Calculated properties

Compound, Space group, Case, Functional, Remark, Result
tetragonal In2ZnNb3, No. 123, -, DFT-PBEsol, doubtful, density of states within about 0.2 eV of the Fermi energy 0.385 states/eV per atom
tetragonal InGeGaTe3, No. 107, "+2% biaxial strain in the (100) plane, other dimensions held", DFT-HSE06, "doubtful: the average over energy may be far from the value at the Fermi level itself, and can even change the other way", density of states within about 0.2 eV of the Fermi energy 0.335 states/eV per atom
ScIr3C, Pm-3m, -, DFT (LDA), -, density of states within about 0.2 eV of the Fermi energy 0.492 states/eV per atom
Zr2Pt6B, Fm-3m, on the lattice of V2Pt6B, DFT-r2SCAN, -, density of states within about 0.2 eV of the Fermi energy 1.077 states/eV per atom; elastic stiffness c11 363.3 GPa; elastic stiffness c12 295.7 GPa; elastic stiffness c44 -357.8 GPa
HgPb2SnS4, Cmmm, -, DFT (LDA), -, density of states within about 0.2 eV of the Fermi energy 0.189 states/eV per atom
NbV2Si, Ama2, -, TASK, -, density of states within about 0.2 eV of the Fermi energy 1.124 states/eV per atom
tetragonal ZnCuY2P2O2, No. 115, on the lattice of Y2CuZnAs2O2, DFT-HSE06, -, density of states within about 0.2 eV of the Fermi energy 0.153 states/eV per atom
trigonal AuPt2Sr6, No. 162, "(11-20)-oriented surface, 14.8 Å film", DFT-HSE06, doubtful, density of states within about 0.2 eV of the Fermi energy 0.415 states/eV per atom